With r²SCAN, we obtain for HfTiRh2Bi2 [Pm] an average QTAIM atomic volume of Hf of 15.3 Å^3, an average QTAIM atomic volume of Ti of 12.0 Å^3, an average QTAIM atomic volume of Rh of 22.4 Å^3 and an average QTAIM atomic volume of Bi of 26.7 Å^3.
With r²SCAN, we obtain for Ti3WCo2 [P4/mmm] an average QTAIM atomic volume of Ti of 10.0 Å^3, an average QTAIM atomic volume of W of 21.3 Å^3 and an average QTAIM atomic volume of Co of 17.1 Å^3.
With r²SCAN, we obtain for Pd12Cu6Al [R-3] an average QTAIM atomic volume of Pd of 15.7 Å^3, an average QTAIM atomic volume of Cu of 11.4 Å^3 and an average QTAIM atomic volume of Al of 6.6 Å^3.
With r²SCAN, we obtain for Ca3Ni4As4 [Immm] an average QTAIM atomic volume of Ca of 13.2 Å^3, an average QTAIM atomic volume of Ni of 15.6 Å^3 and an average QTAIM atomic volume of As of 23.2 Å^3.
Calculations on CaLaBr4 [C2/c] with r²SCAN+rVV10 yield an average QTAIM atomic volume of Ca of 14.3 Å^3, an average QTAIM atomic volume of La of 22.7 Å^3 and an average QTAIM atomic volume of Br of 35.2 Å^3.
With r²SCAN+rVV10, we obtain for Cs4N2Br3 [C2/c] an average QTAIM atomic volume of Cs of 39.4 Å^3, an average QTAIM atomic volume of N of 18.3 Å^3 and an average QTAIM atomic volume of Br of 46.6 Å^3.
Calculations on LuFeH5 [Cmcm] with r²SCAN yield an average QTAIM atomic volume of Lu of 12.9 Å^3, an average QTAIM atomic volume of Fe of 10.3 Å^3 and an average QTAIM atomic volume of H of 5.6 Å^3.
With r²SCAN, we obtain for Pb2YSbO6 [C2/c] an average QTAIM atomic volume of Pb of 21.1 Å^3, an average QTAIM atomic volume of Y of 12.1 Å^3, an average QTAIM atomic volume of Sb of 8.8 Å^3 and an average QTAIM atomic volume of O of 13.6 Å^3.